Simulation summary

* Cu₆CoO₈ (Fm-3m): r2SCAN+U formation energy -0.85 eV/atom
* CsAuSe₄ (Cmcm): r2SCAN+rVV10 formation energy -0.41 eV/atom
* Li₂NiTiO₄ (P2/m): r2SCAN+U formation energy -2.43 eV/atom
* SrYAuTe₃ (Cmcm): r2SCAN+rVV10 formation energy -1.38 eV/atom
* AgSnSb₂ (Cmmm): LDA formation energy 0.11 eV/atom
* LaRh2Zn2 (I4/mmm): r²SCAN formation energy -0.59 eV/atom
* Ba₄As₂BrCl (P2/m): r2SCAN+rVV10 formation energy -1.96 eV/atom
* Cs₃As (Fm-3m): LDA (remark: doubtful: it includes the strain energy of another functional's geometry) formation energy -0.36 eV/atom